crystal & symmetry & case & theory & remark & result \\
\hline
Heusler ScPd2Sn & Fm-3m, No. 225 & - & PBEsol+SOC & - & density of states within about 0.2 eV of the Fermi level 0.487 states/eV per atom; mean Fermi velocity 4.883 10⁵ m/s \\
(110) Cu3AsSe4 surface & Pmn21, No. 31 & film thickness 10.1 Å & GAM & - & density of states within about 0.2 eV of the Fermi level 0.609 states/eV per atom \\
(100) Ni5Zn2As surface & I4/mmm, No. 139 & film thickness 7.2 Å & DFT (LDA) & doubtful & density of states within about 0.2 eV of the Fermi level 0.875 states/eV per atom \\
ZrFe4Au & F-43m, No. 216 & - & DFT-PBEsol & - & density of states within about 0.2 eV of the Fermi level 1.041 states/eV per atom; spin polarisation near the Fermi level -47.43 %; shear modulus (Hill average) 96.04 GPa; Young's modulus (Hill average) 244.4 GPa; elastic constant C11 277.7 GPa; elastic constant C44 114.4 GPa \\